Task: estimate the GGA-PBEsol result for AlCo2Y2 (space group No. 71).
Answer: shear modulus μ 35 GPa and Young modulus 93 GPa

Q: What does r²SCAN give for GePt6Y2 (space group No. 164)?
A: The shear modulus μ is 46.2 GPa, the Young modulus is 128 GPa, the Poisson's ratio is 0.38, the mass density is 14.6 g/cm^3, the inverse volume compressibility is 177 GPa and the universal anisotropy index A^U is 2.5.

Q: What does r²SCAN give for Ba3Cs2O (space group No. 59)?
A: The shear modulus μ is 2 GPa and the Young modulus is 5 GPa.

Q: What does r²SCAN give for Y2Pd4GeSi3 (space group P-4m2)?
A: The shear modulus μ is 38.7 GPa, the Young modulus is 106 GPa, the Poisson's ratio is 0.37, the mass density is 7.25 g/cm^3 and the inverse volume compressibility is 136 GPa.

Q: What does r²SCAN give for Co3FeMn4 (space group No. 71)?
A: The shear modulus μ is 93.5 GPa, the Young modulus is 232 GPa, the Poisson's ratio is 0.24, the mass density is 7.76 g/cm^3, the inverse volume compressibility is 150 GPa and the universal anisotropy index A^U is 0.80.

Q: What does r²SCAN give for S16SbTi9 (space group No. 164)?
A: The shear modulus μ is 35 GPa and the Young modulus is 88 GPa.

Q: What does r²SCAN give for Au4CaMg2 (space group No. 139)?
A: The shear modulus μ is 28.4 GPa, the Young modulus is 76.6 GPa, the Poisson's ratio is 0.35, the mass density is 10.6 g/cm^3, the inverse volume compressibility is 84.4 GPa and the universal anisotropy index A^U is 0.74.

Task: estimate the r²SCAN result for OSc (space group No. 59).
Answer: shear modulus μ 59.1 GPa, Young modulus 155 GPa, Poisson's ratio 0.31, mass density 3.52 g/cm^3, inverse volume compressibility 135 GPa and universal anisotropy index A^U 0.37